r2SCAN+U predicts that MgFe2PdO6 (R3) has a m*_DOS (electrons) of 10 m_0, an effective density of states in the conduction band at room temperature of 8.3e+20 cm⁻³, an energy offset of the next same-spin conduction band of 0.03 eV, a valence-band hole effective mass of 22 m_0, a valence band DOS mass of 27 m_0 and an effective density of states at the valence band edge at room temperature of 3.5e+21 cm⁻³.

r2SCAN meta-GGA predicts that CaPt3P2F2 (C2/m) has a theoretical density of 8.73 g/cm³, a formation energy ΔEcp relative to the most competing phases of 180 meV/atom, a cohesive energy of 5.21 eV/atom and a DOS(EF) of 0.29 per eV per atom.

r2SCAN meta-GGA predicts that Fe13Co3 (P4/mmm) has a heat of formation of -0.1 eV/atom.

r2SCAN meta-GGA gives Ti2ZnC MAX phase a ħω_max of 84 meV.

DFT (PBEsol) predicts that KRhTe2 (R-3m) (remark: doubtful) has a static dielectric constant κ of 19.

r2SCAN meta-GGA gives Sc3IrGa3 (C2/m) a n(Ga 4p) per atom summed over filled states of 2.5 and a gallium 4p band centre (filled states only, Fermi level at zero) of -2.46 eV.

r2SCAN+rVV10 predicts that La4Sb2PS (P2/m) has a V/N of 30 Å^3/atom.

r2SCAN meta-GGA predicts that the (110) facet of Nd2NCl3 (Pbcn) (outermost layer half a plane of Cl, subsurface Cl) has a shift of the outer Cl atoms toward the vacuum, relative to the slab midplane of -0.20 angstrom.

r2SCAN shifted to the HSE06 gap gives CsK2Ga9 (I-4m2) a calculated blueshift of the absorption onset from the bandgap of 0.22 eV, a photon energy at which the direct absorption coefficient reaches 10 μm⁻¹ of 0.76 eV, a direct absorption coefficient at 589 nm of 61 per μm and a photovoltaic efficiency limit of a 0.5 μm film from direct optical transitions of 8.4 %.

r2SCAN meta-GGA gives LiAc2RhO6 (C2/m) a n(O 2p) per atom summed over filled states of 4.8 and an oxygen 2p band centre (filled states only, Fermi level at zero) of -2.89 eV.

HSE06 with spin–orbit coupling gives ordered Hg0.5Cd0.5Se (Cm) an intrinsic conductivity per unit relaxation time (σ/τ) at room temperature of 3.5e-05 ×10¹⁸ per Ω m s, an intrinsic conductivity per unit relaxation time (σ/τ) at T = 600 K of 0.019 ×10¹⁸ per Ω m s and an intrinsic conductivity per unit relaxation time (σ/τ) at T = 900 K of 0.19 ×10¹⁸ per Ω m s.

r2SCAN with HSE06 band edges predicts that Fe3Si on a Si(111) substrate, with Sn segregation (remark: this method failed its lab check) has a Schottky barrier height for electrons of 0.33 eV and a Schottky barrier height for holes of 0.79 eV.